DFT results

| compound | symmetry | theory | σ_abs/V for a small spherical nanoparticle in water at λ = 400–700 nm [μm²/μm³] | σ_abs/V for a small spherical nanoparticle in water at λ = 700–1350 nm [μm²/μm³] |
|---|---|---|---|---|
| orthorhombic ordered Sr₀.₅Ca₁.₅Au | Pmc2₁ | DFT (r2SCAN) | 52 | 6.2 |
| Mg4AgGa3 | Pmma | DFT (r2SCAN) | 11 | 1.3 |